{"formula": "Mn2Nb3VO12", "sg": "Pc, #7", "xc": "r2SCAN+U", "valence-band hole effective mass at an angle of 9° to a [m_0]": 6.4, "m*h,b [m_0]": 14, "hole effective mass at 9° from the c* axis [m_0]": 15}
{"formula": "NdIr2Si2", "sg": "I4/mmm, #139", "xc": "r2SCAN", "D(EF) [per eV per atom]": 0.39}
{"formula": "HfNF", "sg": "Pmmn", "xc": "r2SCAN+rVV10", "principal EFG component Vzz at the Hf site [×10²¹ V/m²]": 27.1, "Hf-site field-gradient asymmetry parameter": 0.44, "magnitude of the Hf quadrupole coupling constant [MHz]": 2208, "highest nuclear quadrupole resonance frequency of hafnium [MHz]": 463, "principal EFG component Vzz at the N site [×10²¹ V/m²]": 0.53, "N-site field-gradient asymmetry parameter": 0.66}
{"formula": "La2Pd3CuSi4", "sg": "P-4m2, #115", "xc": "PET-OMAD-S (machine-learned potential)", "E_form [eV per atom]": -0.86}
{"formula": "V2O5", "sg": "C2/m, #12", "case": "Vac_O, atomic position 4i: 0.15, 0, 0.48", "xc": "HSE06", "remark": "further charges may be stable", "(2+/+) level relative to the valence band maximum [eV]": 1.97, "(2+/+) level's depth below the conduction band minimum [eV]": 1.16}
{"formula": "ZnGeAs2(101) [I-42d]/ZnSnAs2(101) [I-42d] interface, fit 2", "xc": "r2SCAN+rVV10 with dielectric-dependent hybrid r2SCAN band edges", "remark": "not checked against measurements", "valence band offset (ZnGeAs2 relative to ZnSnAs2) [eV]": 0.00, "conduction band offset (ZnGeAs2 relative to ZnSnAs2) [eV]": 0.35}
{"formula": "amorphous Nb0.9Hf0.1O2.45 on 4H-SiC", "xc": "r2SCAN with hybrid band edges", "remark": "a learned potential made the glass", "valence band discontinuity (hole barrier) [eV]": 2.574}
{"formula": "RbCdSbF6", "sg": "P312", "xc": "r2SCAN", "calculated density [g/cm3]": 3.960, "average nearest-neighbor distance [Å]": 2.281, "lattice parameter a [Å]": 6.053, "mean bond length between the Sb site and its 6 nearest neighbours [Å]": 2.204}
{"formula": "Ti3BO", "sg": "R-3m, #166", "xc": "r2SCAN", "E_form [eV per atom]": -1.49}
{"formula": "Tl2AuBr5", "sg": "C2/m", "xc": "r2SCAN+rVV10", "principal EFG component Vzz at the Tl site [×10²¹ V/m²]": -6.79}
{"formula": "RbK2UBr6", "sg": "R3, #146", "xc": "r2SCAN+U", "U 5f-band center vs. VBM (occupied states) [eV]": -0.05, "4p-projected electron count per Br site in the occupied bands": 5.6, "Br 4p-band center vs. VBM (occupied states) [eV]": -3.17}
{"formula": "ZrSiO4", "sg": "I41/amd", "case": "Al on Si's site next to Al on Si's site", "xc": "HSE06", "remark": "the host may rearrange around Al_Si–Al_Si(+1)", "net magnetic moment of the defect with charge +1 [Bohr magnetons]": 1}